DFT results

Formula & Symmetry & Functional & Remark & Result \\
\hline
FeB-type SiTi & - & r2SCAN meta-GGA & - & average volume per atom 14.7 Å³ per atom \\
amorphous Ge26Si5Se69 & - & r2SCAN+rVV10 & a learned potential made the glass & harmonic specific heat at 100 K 0.216 J/g·K; harmonic specific heat at 150 K 0.263 J/g·K; harmonic specific heat at 200 K 0.288 J/g·K; harmonic specific heat at 250 K 0.303 J/g·K; harmonic specific heat at 300 K 0.311 J/g·K; harmonic specific heat at 400 K 0.320 J/g·K \\
YHfNO2 & I212121 & DFT (PBEsol) & - & ΔHf -2.96 eV/atom \\
Be2F8MnSr & C2/m, monoclinic & r2SCAN+U shifted to the HSE06 gap & - & b-axis refractive index at 589 nm 1.40; n(589 nm) for E ⊥ bc 1.40; refractive index along the c axis at 589 nm 1.42 \\